Within r2SCAN + SOC, Hf3Co2Zn3 (space group P-62m, No. 189) is found to have an orbital moment μL of Co for spins parallel to the c axis of 0.029 Bohr magnetons and a Co orbital moment for magnetization along the a axis of 0.046 Bohr magnetons.
SrVRuAs2 (space group I-4m2) was studied in r2SCAN + SOC, where its orbital magnetic moment of vanadium with spins along the b axis equals -0.018 Bohr magnetons.
Within r2SCAN + SOC, FeNi2 (space group Immm) is found to have an orbital moment μL of Ni for spins parallel to the c axis of 0.048 Bohr magnetons and a Ni orbital moment for magnetization along the a axis of 0.036 Bohr magnetons.
BaMnRhO6 (space group P312, No. 149) was studied in r2SCAN + SOC, where its orbital moment μL of O for spins parallel to the c axis equals 0.005 Bohr magnetons and its orbital magnetic moment of oxygen with spins along [1 −1 0] equals 0.003 Bohr magnetons.
Within r2SCAN + SOC, NiCo2FeSe6 (space group R3, No. 146) is found to have an orbital moment μL of Fe for spins parallel to the c axis of 0.072 Bohr magnetons, a Ni orbital moment for magnetization along the a axis of 0.028 Bohr magnetons and a Fe orbital moment for magnetization along the a axis of 0.059 Bohr magnetons.
Within r2SCAN + SOC, NbFeNi4 (space group F-43m, No. 216) is found to have a Nb orbital moment for magnetization along the a axis of -0.010 Bohr magnetons, a Fe orbital moment for magnetization along the a axis of 0.056 Bohr magnetons and a Ni orbital moment for magnetization along the a axis of 0.019 Bohr magnetons.
Cr3TeO8 (space group P6_3mc, No. 186) was studied in r2SCAN + SOC, where its orbital moment μL of Cr for spins parallel to the c axis equals -0.026 Bohr magnetons and its Cr orbital moment for magnetization along the a axis equals -0.030 Bohr magnetons.
HfFeSi (space group Pnma, No. 62) was studied in r2SCAN + SOC, where its orbital magnetic moment of iron with spins along the b axis equals 0.091 Bohr magnetons.
Within r2SCAN + SOC, Ti2CrIr2PdAl2 (space group P-4m2, No. 115) is found to have a Pd orbital moment for magnetization along the a axis of 0.010 Bohr magnetons.
VCrPd (space group P4/nmm, No. 129) was studied in r2SCAN + SOC, where its orbital moment μL of V for spins parallel to the c axis equals -0.006 Bohr magnetons, its orbital moment μL of Pd for spins parallel to the c axis equals 0.017 Bohr magnetons, its V orbital moment for magnetization along the a axis equals -0.006 Bohr magnetons and its Pd orbital moment for magnetization along the a axis equals 0.014 Bohr magnetons.
Sc2Mn3Ni (space group P6_3/mmc, No. 194) was studied in r2SCAN + SOC, where its orbital magnetic moment of nickel with spins along the b axis equals 0.013 Bohr magnetons.
Within r2SCAN + SOC, Y2CoP (space group Amm2, No. 38) is found to have an orbital magnetic moment of cobalt with spins along the b axis of 0.068 Bohr magnetons.
TiVSb (space group I4/mmm, No. 139) was studied in r2SCAN + SOC, where its orbital moment μL of V for spins parallel to the c axis equals -0.017 Bohr magnetons and its V orbital moment for magnetization along the a axis equals -0.009 Bohr magnetons.
GeV4Se4S4 (space group F-43m, No. 216) was studied in r2SCAN + SOC, where its V orbital moment for magnetization along the a axis equals -0.021 Bohr magnetons and its orbital magnetic moment of vanadium with spins along the b axis equals -0.029 Bohr magnetons.
Co28Ni (space group I-43m) was studied in r2SCAN + SOC, where its Ni orbital moment for magnetization along the a axis equals 0.029 Bohr magnetons.
Within r2SCAN + SOC, La2FeCuN (space group P4/mmm) is found to have an orbital moment μL of Fe for spins parallel to the c axis of 0.054 Bohr magnetons.
Ti2Co2Ag (space group P4/mbm, No. 127) was studied in r2SCAN + SOC, where its orbital moment μL of Ti for spins parallel to the c axis equals -0.003 Bohr magnetons and its Ti orbital moment for magnetization along the a axis equals -0.003 Bohr magnetons.
Within r2SCAN + SOC, Fe2TiIn (space group P4/mmm, No. 123) is found to have an orbital moment μL of Fe for spins parallel to the c axis of 0.084 Bohr magnetons.
Heusler Ni2FeGa was studied in r2SCAN + SOC, where its Ni orbital moment for magnetization along the a axis equals 0.033 Bohr magnetons and its Fe orbital moment for magnetization along the a axis equals 0.039 Bohr magnetons.
Within r2SCAN + SOC, CoRh3Zn2 (space group P4/mmm, No. 123) is found to have an orbital moment μL of Co for spins parallel to the c axis of 0.075 Bohr magnetons and a Co orbital moment for magnetization along the a axis of 0.070 Bohr magnetons.
Within r2SCAN + SOC, Ca2CoIrN2 (space group Pmmm, No. 47) is found to have an orbital magnetic moment of cobalt with spins along the b axis of 0.070 Bohr magnetons and an orbital moment μL of Co for spins parallel to the c axis of 0.061 Bohr magnetons.
Within r2SCAN + SOC, TiVFe (space group Cmcm, No. 63) is found to have a Ti orbital moment for magnetization along the a axis of -0.007 Bohr magnetons, a V orbital moment for magnetization along the a axis of -0.014 Bohr magnetons and an orbital magnetic moment of vanadium with spins along the b axis of -0.013 Bohr magnetons.
AgCrTaS4 (space group Imma, No. 74) was studied in r2SCAN + SOC, where its orbital moment μL of Cr for spins parallel to the c axis equals -0.031 Bohr magnetons and its orbital magnetic moment of chromium with spins along the b axis equals -0.030 Bohr magnetons.
Within r2SCAN + SOC, FeGaAl (space group Pmmm, No. 47) is found to have an orbital moment μL of Fe for spins parallel to the c axis of 0.042 Bohr magnetons and an orbital magnetic moment of iron with spins along the b axis of 0.039 Bohr magnetons.